Simulation summary

Mg4Bi intermetallic in #164 / r²SCAN+SOC / volume of the conventional unit cell 124.3 Å³ / number of formula units Z 1
AlGa2NSb2 in #119 / DFT (LDA) / cell volume 232.5 Å³ / number of formula units Z 2